- CsK2AcCl6 in P21/c: r2SCAN+rVV10 K NQCC (absolute value) 1.83 MHz, highest-frequency K NQR line 1.06 MHz, main component V_zz of the EFG tensor at Ac -13.4 ×10²¹ V/m², asymmetry parameter of the electric field gradient at Ac 0.67
- La5GaBi2 in Pbam: r2SCAN+rVV10 Bi NQCC (absolute value) 85.1 MHz, highest-frequency Bi NQR line 14.1 MHz
- Na2CrHf2S6 in C2/m: r2SCAN Cr NQCC (absolute value) 24.4 MHz, highest-frequency Cr NQR line 12.4 MHz, main component V_zz of the EFG tensor at Hf -5.22 ×10²¹ V/m², asymmetry parameter of the electric field gradient at Hf 0.45, Hf NQCC (absolute value) 425 MHz, highest-frequency Hf NQR line 89.2 MHz
- Na2Be2F7 in C2/m: r2SCAN Be NQCC (absolute value) 0.615 MHz, highest-frequency Be NQR line 0.351 MHz
- Ca2Ni15Al2 in R-3m: r2SCAN Al NQCC (absolute value) 4.77 MHz, highest-frequency Al NQR line 1.43 MHz
- LaZrTaIr2 in I-4m2: r2SCAN Zr NQCC (absolute value) 51.9 MHz, highest-frequency Zr NQR line 15.6 MHz, main component V_zz of the EFG tensor at Ta 18.8 ×10²¹ V/m², asymmetry parameter of the electric field gradient at Ta 0.00, Ta NQCC (absolute value) 1438 MHz, highest-frequency Ta NQR line 308 MHz
- Ti6VMn2 in C2/m: r2SCAN Mn NQCC (absolute value) 5.26 MHz, highest-frequency Mn NQR line 1.53 MHz
- Mn5Ga2B2 in Cmce: r2SCAN B NQCC (absolute value) 0.114 MHz, highest-frequency B NQR line 0.060 MHz
- Ca3VCl8 in R-3m: r2SCAN+U+rVV10 V NQCC (absolute value) 0.117 MHz, highest-frequency V NQR line 0.025 MHz
- La2Cr2C2N in C2/m: r2SCAN N NQCC (absolute value) 0.495 MHz, highest-frequency N NQR line 0.459 MHz
- C9H9BN6O3 in P63/m: r2SCAN+rVV10 O NQCC (absolute value) 6.13 MHz, highest-frequency O NQR line 1.81 MHz
- CaLa2SnO in P4/mmm: r2SCAN+rVV10 La NQCC (absolute value) 47.9 MHz, highest-frequency La NQR line 10.1 MHz, main component V_zz of the EFG tensor at Sn -5.64 ×10²¹ V/m², asymmetry parameter of the electric field gradient at Sn 0.00, main component V_zz of the EFG tensor at O 0.59 ×10²¹ V/m², asymmetry parameter of the electric field gradient at O 0.00
- uvarovite garnet Ca3Cr2Si3O12: r2SCAN+U Cr NQCC (absolute value) 3.43 MHz, highest-frequency Cr NQR line 1.72 MHz, main component V_zz of the EFG tensor at Si -1.45 ×10²¹ V/m², asymmetry parameter of the electric field gradient at Si 0.00, main component V_zz of the EFG tensor at O 6.86 ×10²¹ V/m², asymmetry parameter of the electric field gradient at O 0.52
- CsScNpS5 in Cmcm: r2SCAN+rVV10 Sc NQCC (absolute value) 7.24 MHz, highest-frequency Sc NQR line 1.47 MHz
- TaCoGa in P-62m: r2SCAN Ga NQCC (absolute value) 24.0 MHz, highest-frequency Ga NQR line 12.2 MHz
- Ag2AuZnGa in P21/m: r2SCAN Ga NQCC (absolute value) 5.65 MHz, highest-frequency Ga NQR line 2.95 MHz
- HfTiIr in Imma: r2SCAN Ti NQCC (absolute value) 18.1 MHz, highest-frequency Ti NQR line 3.87 MHz
- Ta2MoPt in P4/mmm: r2SCAN Mo NQCC (absolute value) 3.18 MHz, highest-frequency Mo NQR line 0.955 MHz
- BaVN3 in P21/m: r2SCAN V NQCC (absolute value) 1.14 MHz, highest-frequency V NQR line 0.236 MHz
- ZrCuIn in P63mc: r2SCAN Cu NQCC (absolute value) 0.871 MHz, highest-frequency Cu NQR line 0.436 MHz, main component V_zz of the EFG tensor at In 8.69 ×10²¹ V/m², asymmetry parameter of the electric field gradient at In 0.00, In NQCC (absolute value) 162 MHz, highest-frequency In NQR line 27.0 MHz
- LiBaGdS3 in Cmcm: r2SCAN Ba NQCC (absolute value) 6.80 MHz, highest-frequency Ba NQR line 3.57 MHz, main component V_zz of the EFG tensor at Gd 3.97 ×10²¹ V/m², asymmetry parameter of the electric field gradient at Gd 0.53, Gd NQCC (absolute value) 122 MHz, highest-frequency Gd NQR line 63.7 MHz
- La2Cu2O5 in Pbam: r2SCAN Cu NQCC (absolute value) 31.2 MHz, highest-frequency Cu NQR line 15.7 MHz
- Ba2LaAg6 in P6/mmm: r2SCAN La NQCC (absolute value) 16.7 MHz, highest-frequency La NQR line 3.58 MHz, main component V_zz of the EFG tensor at Ag 8.94 ×10²¹ V/m², asymmetry parameter of the electric field gradient at Ag 0.49
- Ca2LaCBi in P4/mmm: r2SCAN+rVV10 La NQCC (absolute value) 168 MHz, highest-frequency La NQR line 36.0 MHz, main component V_zz of the EFG tensor at C -0.57 ×10²¹ V/m², asymmetry parameter of the electric field gradient at C 0.00, main component V_zz of the EFG tensor at Bi 1.77 ×10²¹ V/m², asymmetry parameter of the electric field gradient at Bi 0.00
- Sr2ZrGeS5 in Cmc21: r2SCAN Ge NQCC (absolute value) 24.6 MHz, highest-frequency Ge NQR line 3.79 MHz
- TiCu2P2 in P-3m1: r2SCAN Cu NQCC (absolute value) 2.14 MHz, highest-frequency Cu NQR line 1.07 MHz, main component V_zz of the EFG tensor at P 1.08 ×10²¹ V/m², asymmetry parameter of the electric field gradient at P 0.00
- BaCuO2 in P63/mmc: r2SCAN+U Cu NQCC (absolute value) 104 MHz, highest-frequency Cu NQR line 52.3 MHz, main component V_zz of the EFG tensor at O -7.04 ×10²¹ V/m², asymmetry parameter of the electric field gradient at O 0.64, O NQCC (absolute value) 4.36 MHz, highest-frequency O NQR line 1.22 MHz
- LaAu8Al4 in I4/mmm: r2SCAN Al NQCC (absolute value) 2.69 MHz, highest-frequency Al NQR line 0.805 MHz
- Ca3ZnAl3Si2 in P-62m: r2SCAN Zn NQCC (absolute value) 0.322 MHz, highest-frequency Zn NQR line 0.096 MHz, main component V_zz of the EFG tensor at Al 0.31 ×10²¹ V/m², asymmetry parameter of the electric field gradient at Al 0.49, Al NQCC (absolute value) 1.09 MHz, highest-frequency Al NQR line 0.312 MHz
- LaV2Ir2 in I4/mmm: r2SCAN V NQCC (absolute value) 1.93 MHz, highest-frequency V NQR line 0.414 MHz
- Ta4GaGeC2 in P-6m2: r2SCAN Ge NQCC (absolute value) 55.0 MHz, highest-frequency Ge NQR line 9.17 MHz, main component V_zz of the EFG tensor at C 0.01 ×10²¹ V/m²
- Na2Cu2Zr3S8 in C2/m: r2SCAN Cu NQCC (absolute value) 3.76 MHz, highest-frequency Cu NQR line 2.05 MHz